Calculated properties

Ni5LiP in No. 123, ε = +4.5% along [110], all other strain components zero; DFT-PBEsol; density of states within about 0.2 eV of the Fermi energy 1.135 states/eV per atom; spin polarization near the Fermi level -23.10 %; maximum local spin moment 0.173 μ_B; energy relative to the unstrained structure 17.54 meV per atom; axial stress under uniaxial loading (tensile positive) 10.68 GPa
amorphous Si66Al14Ti12B8 oxide; r2SCAN+rVV10 (remark: a learned potential made the glass; this method failed its lab check; its conductivities tend to be low); Allen–Feldman thermal conductivity κAF at T = 600 K 1.07 W/mK
petedunnite (CaZnSi2O6) in No. 15, Li incorporated on the Ca sublattice, at the defect's most favorable μ limit; r2SCAN with HSE06 band edges (remark: further charges may be stable); defect formation energy ΔHD,q (q = 0, EF = EV) 1.73 eV; defect formation energy ΔHD,q (q = -1, EF = EV) 3.01 eV
pyrite-type MgSe2, F incorporated on the Se sublattice; r2SCAN with HSE06 band edges (remark: further charges may be stable); ZPL of the conduction-band-to-defect transition (initial charge state 0) 1.69 eV; reorganization energy for electron capture by the q = 0 defect 0.42 eV; average phonon energy for electron capture in charge state 0 27 meV; HR factor S, lower limit (e⁻ capture, charge state 0) 15.6; classical NMP barrier (e⁻ capture, initial charge state 0) 0.95 eV; peak photon energy emitted if electron capture by the 0 charge state is radiative 1.26 eV
GdCuGe in P63/mmc, (10-10) surface, ending in half a plane of Gd over CuGe; DFT-r2SCAN; outward relaxation of surface Gd atoms relative to the slab center -0.25 Å
Sr3Cu2TaO9 in No. 164; DFT-r2SCAN; copper 3d occupation number per atom 8.9; barycentre of the filled part of the Cu 3d band referenced to the Fermi energy -3.47 eV; tantalum 5d occupation number per atom 2.5; barycentre of the filled part of the Ta 5d band referenced to the Fermi energy -3.96 eV; oxygen 2p occupation number per atom 5.1; barycentre of the filled part of the O 2p band referenced to the Fermi energy -2.30 eV
CsTbCdSe3 in Cmcm; r2SCANh (remark: 4f levels left out); calculated band gap 3.2 eV; vs measured: band gap 2.67 eV (single crystal, (010) face)
Na2ZnSiS4 in No. 82; DFT-HSE06; calculated Eg (direct) 4.42 eV; calculated Eg (with SOC) 4.42 eV
YSe3 in No. 5; r2SCAN+rVV10; avg. Bader charge (Y) 1.95 e; avg. Bader charge (Se) -0.65 e
NdCo4B in No. 191; DFT-r2SCAN; neodymium 5d occupation number per atom 2.5; barycentre of the filled part of the Nd 5d band referenced to the Fermi energy -2.87 eV; cobalt 3d occupation number per atom 7.8; barycentre of the filled part of the Co 3d band referenced to the Fermi energy -2.38 eV; boron 2p occupation number per atom 2.7; barycentre of the filled part of the B 2p band referenced to the Fermi energy -4.00 eV
Sn2Sb2Te5 in P-3m1, holes; HSE06+SOC; peak relaxation-time-normalized power factor at 300 K 25 ×10¹⁰ W/(m K² s)
Li4NI in No. 129; rVV10 (remark: without LO-TO splitting); highest Γ-point phonon frequency 708 cm^-1
GdYZn2As2O2 in No. 99; r2SCAN shifted to the HSE06 gap; no(589 nm) 3.52; RI at 589 nm (along c) 3.18
SrPdP in No. 194; DFT-r2SCAN (remark: doubtful); c-axis unscreened plasma energy 0.874 eV; bulk resistivity × MFP, c direction 168.1 10⁻¹⁶ Ω m²
ScPuBr5 in P21/m; r2SCAN+rVV10; scandium 3d occupation number per atom 1.6; plutonium 6d occupation number per atom 1.7; plutonium 5f occupation number per atom 5.6; Pu 5f-band center vs. VBM (occupied states) -0.70 eV; bromine 4p occupation number per atom 5.3; Br 4p-band center vs. VBM (occupied states) -4.53 eV
Gd7Pt3 in No. 186; DFT-r2SCAN; gadolinium 5d occupation number per atom 2.1; barycentre of the filled part of the Gd 5d band referenced to the Fermi energy -1.94 eV; gadolinium 4f occupation number per atom 7.0; barycentre of the filled part of the Gd 4f band referenced to the Fermi energy -5.63 eV; platinum 5d occupation number per atom 8.9; barycentre of the filled part of the Pt 5d band referenced to the Fermi energy -3.72 eV
Li2PdSe2 in No. 36; PBEsol+DMFT; largest long-lived d-shell local moment in the paramagnetic state 0.000 μ_B; highest instantaneous on-site magnetic moment of the d electrons 0.773 μ_B
K2PbSnSb2 in No. 156; DFT-r2SCAN; volumetric mass density 4.774 g/cm3; mean nearest-neighbour distance 3.150 Å; lattice constant a 4.484 Å; lattice parameter c 12.94 Å; avg. NN distance at the Sb site (3 neighbors) 2.960 Å
Zr8N5 in R-3m; DFT-r2SCAN; net magnetic moment μ 0.0 Bohr magnetons per atom
TaRhSn in F-43m; derived from AMSET without the carriers' screening of phonons (r2SCAN's bands fitted to HSE06's, with spin-orbit coupling), and from the phonons' Boltzmann equation (r2SCAN); figure of merit zT at 600 K and optimal hole doping, with κl scaled from its 300 K value 0.36
Ag2Cr2SbS6 in No. 12; r2SCAN and HSE06; static dielectric constant κ 11
Sc3Pd4In in P4/mmm; DFT-r2SCAN; shear modulus G 37.4 GPa; E-modulus 102 GPa; Poisson ratio (ν) 0.36; volumetric mass density 7.93 g/cm3; inverse volume compressibility 124 GPa; universal elastic anisotropy index 0.63
ordered BeBr1.5I0.5 in No. 8, at the lattice parameters of Be2Cl3I; HSE06+D3; softest optical mode frequency at q = 0 (negative if unstable) 42.97 cm^-1
Y2CoSi in P21/m; DFT-r2SCAN; Y 4d partial density of states at the Fermi level per eV per Y atom 0.45; Co 3d partial density of states at the Fermi level per eV per Co atom 0.59; Si 3p partial density of states at the Fermi level per eV per Si atom 0.20